| formula | space group | functional | lowest direct exciton energy (G0W0+BSE) [eV] |
|---|---|---|---|
| Cd2InNa5O10Zr2 | C2 | G0W0 with the Wannier-Mott model (from r2SCAN) | 4.24 |